DFT results

crystal	symmetry	theory	electric field gradient Vzz at Sc [×10²¹ V/m²]	EFG asymmetry parameter η at the Sc site	size of the Sc NMR quadrupolar coupling CQ [MHz]	Sc NQR frequency ν_NQR (highest line) [MHz]	electric field gradient Vzz at Ta [×10²¹ V/m²]	EFG asymmetry parameter η at the Ta site
Ru2TaSc	P4/mmm	r²SCAN	0.83	0.00	4.39	0.940	-4.36	0.00